DFT results

Cs2HgS2 (Ibam) was studied in r²SCAN+rVV10, where its total spin moment equals 0.00 μB/formula unit.
Sm3Co2Ge3 (Cmcm) was studied in GGA-PBEsol (remark: 4f moments left out), where its magnetic moment per formula unit equals 0.00 μB.
Li2RhIn2 (R-3m) was studied in r²SCAN, where its net magnetic moment equals 0.00 μB per formula unit.
SiO(SO4) (No. 15) was studied in r²SCAN, where its magnetic moment per formula unit equals 0.00 μB.
NiMn2Zn (No. 123) was studied in r²SCAN (remark: another spin order may be lower), where its magnetic moment equals 8.33 μB/formula unit.
BiHg3SeS3Br (No. 198) was studied in r²SCAN+rVV10, where its total magnetic moment equals 0.00 μB/formula unit.
Within r²SCAN, Y4FeGe8 (Pmm2) is found to have a magnetic moment of 0.00 μB per formula unit.
(NH4)3RbSn4Cl12 (No. 1) was studied in r²SCAN, where its net moment equals 0.00 μB per formula unit.